Computed values

Au2FeLa5 in Pbam, orthorhombic was studied in r²SCAN, where its states at the Fermi level equals 0.87 per eV per atom. ordered Mg2.5Zn0.5Ag2 in P4/mmm, tetragonal was studied in r²SCAN, where its states at the Fermi level equals 0.26 per eV per atom. Within r²SCAN, TiTe in P63/mmc is found to have a states at the Fermi level of 0.48 per eV per atom. Within r²SCAN, Zr2ScP in Cmcm, orthorhombic is found to have a states at the Fermi level of 0.53 per eV per atom. RhSr3P2 in Pnma, orthorhombic was studied in r²SCAN+rVV10, where its states at the Fermi level equals 0.37 per eV per atom. Zn2Pd8As in Immm, orthorhombic was studied in r²SCAN, where its states at the Fermi level equals 0.33 per eV per atom. Within r²SCAN, AlPr2Ge6 in C2/m, monoclinic is found to have a states at the Fermi level of 0.24 per eV per atom. PtBa4SeBr2 in P2/m, monoclinic was studied in r²SCAN+rVV10, where its states at the Fermi level equals 0.39 per eV per atom. Within r²SCAN, Ta4BP in P4/mcc, tetragonal is found to have a states at the Fermi level of 0.34 per eV per atom. Within r²SCAN, Al7CdBa2 in P-4m2, tetragonal is found to have a states at the Fermi level of 0.25 per eV per atom. ordered Hf0.25Zr0.75 in Imm2, orthorhombic was studied in r²SCAN, where its states at the Fermi level equals 0.73 per eV per atom. InCuZr in F-43m, cubic was studied in r²SCAN, where its states at the Fermi level equals 0.038 per eV per atom. Au6ScY5 in Immm, orthorhombic was studied in r²SCAN, where its states at the Fermi level equals 0.53 per eV per atom. Within r²SCAN, ZnWTi in P4/nmm, tetragonal is found to have a states at the Fermi level of 0.68 per eV per atom. Within r²SCAN+rVV10, Nb7Se12 in C2/m, monoclinic is found to have a states at the Fermi level of 0.48 per eV per atom. Within r²SCAN, Al3ZnSc2 in Pmm2, orthorhombic is found to have a states at the Fermi level of 0.41 per eV per atom. Ag2AuBi in P4/mmm was studied in r²SCAN, where its states at the Fermi level equals 0.30 per eV per atom. Ti5P3 in P6_3/mcm, hexagonal was studied in r²SCAN, where its states at the Fermi level equals 0.87 per eV per atom. Ga2AuAg5 in Immm, orthorhombic was studied in r²SCAN, where its states at the Fermi level equals 0.29 per eV per atom. Nb5Al2C3 in R-3m was studied in r²SCAN, where its states at the Fermi level equals 0.29 per eV per atom. Co2Pr2I in P6_3/mmc, hexagonal was studied in r²SCAN+rVV10, where its states at the Fermi level equals 0.55 per eV per atom. Ir2NdB2 in Fddd, orthorhombic was studied in r²SCAN, where its states at the Fermi level equals 0.40 per eV per atom. Within r²SCAN, Ag3GeO4 in P-43n is found to have a states at the Fermi level of 0.34 per eV per atom. Within r²SCAN, AgGdGe in P-62m, hexagonal is found to have a states at the Fermi level of 0.079 per eV per atom.